r²SCAN with HSE06's shift predicts that amorphous zirconium lanthanum oxynitride (Zr0.7La0.3O1.345N0.336) (remark: a learned potential made the glass) has a calculated Tauc band gap of 3.68 eV and a refractive index (633 nm) of 2.300. DFT (r2SCAN) gives CoNa2Te2F (P-3m1) a ΔEf of -1.21 eV atom⁻¹. MACE-MPA-0 (machine-learned potential) predicts that AuNbTi (P4/nmm) (remark: without LO-TO splitting) has a highest optical phonon frequency at Γ of 229 cm⁻¹. r²SCAN+U predicts that NbCoBaO5 (C2/c) has a total magnetic moment per atom of 0.00 μB per atom. r²SCAN + SOC gives conduction-band electrons in CuErBaS3 (Cmcm) a thermoelectric power (TEP) at 300 K with doping of 1e+18 per cubic centimetre of -436 μV K⁻¹, a thermoelectric power (TEP) at 300 K with doping of 1e+19 per cubic centimetre of -242 μV K⁻¹ and a thermoelectric power (TEP) at 300 K with doping of 1e+20 per cubic centimetre of -85 μV K⁻¹. DFT (r2SCAN) predicts that La5Zn4 (C2/m) has an unscreened plasma frequency of 1.96 eV, a vF,rms of 2.21 ×10⁵ m/s, a ρλ of 31.1 ×10⁻¹⁶ Ω m², a lowest plasma frequency ωp of 1.66 eV, a ħω_p (max) of 2.21 eV and a product of resistivity and electron mean free path along the most favourable axis of 25.2 ×10⁻¹⁶ Ω m². DFT (r2SCAN) gives Ga4N3Sb (P3m1) (in the unit cell of Ga4N3As) a ⟨dNN⟩ of 2.001 Å and an average nearest-neighbor distance at the 4-coordinate Sb site of 2.535 Å. DFT (r2SCAN) gives Al9Rh2 (P2_1/c) (T/K = 300) a cubic-to-harmonic force ratio in percent at classical thermal displacements of 17, a four-phonon share of heat-carrying phonon scattering in per cent of 13 and a percentage contribution of tunneling to thermal conductivity of 16. HSE06 + SOC gives the interface of In0.25Al0.75N with In0.125Ga0.875N, strained to ZnO (0001) a calculated Eg(In0.25Al0.75N) of 3.556 eV and a calculated Eg(In0.125Ga0.875N) of 2.685 eV. r²SCAN+rVV10 with HSE06 band edges predicts that Cr incorporated on the Li sublattice (Cr_Li) in YCaLiBr6 (P-31c) (at the allowed chemical potentials that minimize its formation energy) has an E_f(q = +2, EF = E_VBM) of -3.64 eV, an E_f(q = +1, EF = E_VBM) of -2.19 eV, an E_f(q = 0, EF = E_VBM) of 0.97 eV and an E_f(q = -1, EF = E_VBM) of 6.42 eV. DFT (r2SCAN) gives Fe14La2C (P4_2/mnm) a total magnetic moment per atom of 2.01 μB per atom. In the lab, Fe14La2C (phase not stated) shows a saturation moment per atom of 1.62 μB (4.2 K, applied field up to 7 T). DFT (r2SCAN) gives CrLa6Ge2S14 (P1) a modulus of elasticity in shear of 32.4 GPa, a Young's modulus E of 83.0 GPa, a Poisson's ratio σ of 0.28, a mass density of 4.50 g cm⁻³, a bulk modulus B of 63.3 GPa and a universal anisotropy index A^U of 0.13. HSE12 predicts that MgSe (R3m) (uniaxial strain ε = +0.8% along [1-100]) has a calculated band gap of 3.93 eV. Experimentally, unstrained MgSe (zinc blende, F-43m) has a band gap of 4.05 eV (300 K). r²SCAN+rVV10 shifted to the HSE06 gap gives C7H11N3O2S (P-1) a refractive index extrapolated to infinite wavelength of 1.75, an ε∞ of 3.05, a refractive index at a wavelength of 589 nm of 1.78, a long-wavelength Δn of 0.314, a Δn at 589 nm of 0.351 and a constringence of 28. r²SCAN+rVV10 gives NaNpI4 (C2/m) a cohesive energy (E_coh) of 3.38 eV atom⁻¹, a mass density of 5.20 g cm⁻³ and a SOC-corrected formation energy of -1.346 eV atom⁻¹. BLYP gives δ-Al3Pd2 (shear strain of +2.25% between the [0001] and [11-20] directions) an electronic density of states near the Fermi level (within about 0.2 eV) of 0.232 states/eV per atom.